| Formula | Symmetry | Theory | Result |
|---|---|---|---|
| Zr2ON2 | P1 | r²SCAN | distance between the nearest zirconium and nitrogen atoms 2.08 Å; distance between the nearest zirconium and oxygen atoms 2.15 Å |
| LaYBi | P4/nmm | r²SCAN+rVV10 | first-neighbor distance r(Y–Y) 3.28 Å; distance between the nearest yttrium and bismuth atoms 3.32 Å; distance between the nearest lanthanum and bismuth atoms 3.38 Å |
| MgPdSn | P-62m | r²SCAN | distance between the nearest palladium and tin atoms 2.74 Å; distance between the nearest magnesium and palladium atoms 2.91 Å |
| Cr3(P2O7)2 | P-1 | r²SCAN+U | distance between the nearest phosphorus and oxygen atoms 1.49 Å; distance between the nearest chromium and oxygen atoms 1.96 Å |
| CaMgZnF6 | P-31c | r²SCAN | distance between the nearest magnesium and fluorine atoms 1.98 Å; distance between the nearest zinc and fluorine atoms 2.03 Å; distance between the nearest calcium and fluorine atoms 2.28 Å |
| LaGaAl2 | Amm2 | r²SCAN | distance between the nearest gallium and aluminum atoms 2.72 Å; first-neighbor distance r(Al–Al) 2.73 Å; distance between the nearest lanthanum and gallium atoms 3.21 Å; distance between the nearest lanthanum and aluminum atoms 3.22 Å |
| Ta3Be2 | P4/mbm | r²SCAN | first-neighbor distance r(Be–Be) 2.10 Å; distance between the nearest tantalum and beryllium atoms 2.53 Å |
| CaSnSe2 | P4/nmm | r²SCAN+rVV10 | distance between the nearest calcium and selenium atoms 2.94 Å; distance between the nearest tin and selenium atoms 2.98 Å |
| Zr3Rh2Cu | P4/mmm | r²SCAN | distance between the nearest zirconium and copper atoms 2.83 Å; distance between the nearest zirconium and rhodium atoms 2.83 Å |
| CsTl(SH)2 | I4/m | r²SCAN+rVV10 | distance between the nearest hydrogen and sulfur atoms 1.36 Å; distance between the nearest thallium and sulfur atoms 3.15 Å; distance between the nearest cesium and sulfur atoms 3.50 Å |
| TlCr(SeO4)2 | P-3 | r²SCAN | distance between the nearest selenium and oxygen atoms 1.62 Å; distance between the nearest chromium and oxygen atoms 1.97 Å; distance between the nearest thallium and oxygen atoms 3.00 Å |
| Ti5Bi2As2 | Cmce | r²SCAN | distance between the nearest titanium and arsenic atoms 2.57 Å; distance between the nearest titanium and bismuth atoms 2.86 Å |
| SrCa2LaSe4 | P2/m | r²SCAN+rVV10 | distance between the nearest calcium and selenium atoms 2.96 Å; distance between the nearest lanthanum and selenium atoms 3.04 Å; distance between the nearest strontium and selenium atoms 3.07 Å |
| Y4Si2C | C2/m | r²SCAN | first-neighbor distance r(Si–Si) 2.40 Å; distance between the nearest yttrium and carbon atoms 2.46 Å |
| La3U2O10 | P1 | r²SCAN+U | distance between the nearest uranium and oxygen atoms 2.07 Å; distance between the nearest lanthanum and oxygen atoms 2.35 Å |
| La6MgNi2 | Immm | r²SCAN | distance between the nearest lanthanum and nickel atoms 2.57 Å; distance between the nearest magnesium and nickel atoms 3.00 Å; distance between the nearest lanthanum and magnesium atoms 3.21 Å |
| CuCdZnF6 | C2/c | r²SCAN+U | distance between the nearest copper and fluorine atoms 1.90 Å; distance between the nearest zinc and fluorine atoms 2.00 Å; distance between the nearest cadmium and fluorine atoms 2.22 Å |
| Rb3NaPb4 | Cmcm | r²SCAN | first-neighbor distance r(Pb–Pb) 3.06 Å; distance between the nearest sodium and lead atoms 3.24 Å; distance between the nearest rubidium and lead atoms 3.69 Å |
| TlNbB2O6 | Pna21 | r²SCAN | distance between the nearest boron and oxygen atoms 1.35 Å; distance between the nearest niobium and oxygen atoms 1.79 Å; distance between the nearest thallium and oxygen atoms 2.72 Å |
| Rb3CeBr6 | P21/c | r²SCAN+U | distance between the nearest cerium and bromine atoms 2.92 Å; distance between the nearest rubidium and bromine atoms 3.35 Å |
| Sc2VC2 | C2/c | r²SCAN | distance between the nearest vanadium and carbon atoms 1.95 Å; distance between the nearest scandium and carbon atoms 2.29 Å |
| MgIn5Ga2 | I4/mmm | r²SCAN | first-neighbor distance r(Ga–Ga) 3.07 Å; first-neighbor distance r(In–In) 3.07 Å; distance between the nearest magnesium and indium atoms 3.07 Å |
| Ba2LaPt | Amm2 | r²SCAN+rVV10 | distance between the nearest lanthanum and platinum atoms 2.96 Å; distance between the nearest barium and platinum atoms 3.29 Å |
| Ca2PdCuSb2 | P-6m2 | r²SCAN | distance between the nearest copper and antimony atoms 2.57 Å; distance between the nearest palladium and antimony atoms 2.57 Å; distance between the nearest calcium and palladium atoms 3.33 Å |
| Fe4Rh | I4/m | r²SCAN | first-neighbor distance r(Fe–Fe) 2.50 Å; distance between the nearest iron and rhodium atoms 2.55 Å |
| Ag2GeTe4 | I-42m | r²SCAN+rVV10 | distance between the nearest germanium and tellurium atoms 2.61 Å; distance between the nearest silver and tellurium atoms 2.73 Å |
| C6H10GdN3O11P2 | C2/c | r²SCAN+rVV10 | distance between the nearest gadolinium and oxygen atoms 2.29 Å |
| TaCoNiZn | F-43m | r²SCAN | distance between the nearest cobalt and zinc atoms 2.56 Å; distance between the nearest tantalum and nickel atoms 2.56 Å |
| Sc2Ga3 | Fdd2 | r²SCAN | first-neighbor distance r(Ga–Ga) 2.60 Å; distance between the nearest scandium and gallium atoms 2.84 Å |
| AuIrS2 | C2/c | r²SCAN | distance between the nearest gold and sulfur atoms 2.34 Å; distance between the nearest iridium and sulfur atoms 2.35 Å |
| Na2Ca3Br8 | C2/m | r²SCAN+rVV10 | distance between the nearest sodium and bromine atoms 2.82 Å; distance between the nearest calcium and bromine atoms 2.83 Å |
| Ca2LuRuO6 | C2/m | r²SCAN | distance between the nearest ruthenium and oxygen atoms 1.95 Å; distance between the nearest lutetium and oxygen atoms 2.16 Å; distance between the nearest calcium and oxygen atoms 2.34 Å |